Simulation summary

| crystal | symmetry | case | functional | adsorption energy E_ads of H2O on a surface metal or metalloid cation [eV] | adsorption energy E_ads of NH3 on a surface metal or metalloid cation [eV] | ΔΔE_ads(H2O − NH3) at a metal/metalloid ion site [eV] |
|---|---|---|---|---|---|---|
| barium vanadium oxide Ba2V2O7 | P-1, #2 | (001) slab | r2SCAN | -0.77 | -0.64 | -0.13 |